Simulation summary

Calculations on Sn₈AuNi in C222 with MACE-MPA-0 (machine-learned potential) yield a G_VRH of 13.43 GPa and a Hill-averaged Young's modulus of 37.17 GPa. Calculations on AlH₃ in R3̄c with LDA (VWN) yield a directionally averaged hole effective mass (harmonic mean) of 1.028 m₀. Calculations on PtC6BiTe in P3m1 with r2SCAN+rVV10 yield a density ρ of 6.86 g/cm³, an energy relative to the most stable decomposition products of 66 meV atom⁻¹, an atomization energy per atom of 6.44 eV atom⁻¹ and a N(E_F) of 0.16 per eV per atom. Calculations on GaScN₂ in P3m1 with PW91+SOC yield an average electron effective mass of 0.22 m₀. Calculations on BeSrSiO₄ in P6₃ (temperature: 1200) with PET-MAD corrected by r2SCAN, by classical dynamics at 300 K yield a linear CTE at 300 K (MD, DFT-corrected potential) of 11.8 ppm/°C. Calculations on HgI₂ in Cmc2₁ with r2SCAN+D4 yield a density ρ of 6.14 g/cm³ and an energy relative to the most stable decomposition products of -69 meV atom⁻¹. When HgI2 (Cmc21) is measured, the density is 6.09 g/cm³ (β, orthorhombic). With r2SCAN, we obtain for Fe₃UB₂ in P6/mmm a largest atomic magnetic moment of 1.97 Bohr magnetons, a magnetization of 0.22 T, an unsigned degree of spin polarisation at E_F of 59 % and an energy of the lowest non-ferromagnetic order relative to the ferromagnetic state of -26 meV per magnetic atom. With r2SCAN, we obtain for MnCuKS₂ in I4̄m2 an electron effective mass for density of states calculations of 0.96 m₀, a minimum directional electron effective mass of 0.73 m₀, an electron effective mass in the heaviest direction of 1.72 m₀, a splitting between the lowest and next conduction bands at the conduction band minimum of 0.24 eV, a DOS effective mass m_d* for holes of 3.14 m₀ and a hole effective mass in the lightest direction of 0.94 m₀. Calculations on ReNb₄N₃H₂ in P6̄m2 with r2SCAN yield a formation enthalpy of -0.81 eV atom⁻¹. With PBE, we obtain for the (100) surface of InAlO3 in C2/m (12.8 Å film) a surface formation energy of 0.39 J m-2. With AM05, we obtain for wolframite TaInO₄ a directionally averaged hole effective mass (harmonic mean) of 1.998 m₀. With r2SCAN, we obtain for Al₂Y₃La₃ in P6̄m2 a V/N of 29.2 A^3/atom.